Calculated properties

We ran r2SCAN+rVV10 with HSE06 band edges on P63/mmc BaAgSb(10-12) on C2/c Y2SiO5(20-1) and found that its valence offset (film less substrate) is 4.98 eV and its conduction offset (film less substrate) is -1.22 eV.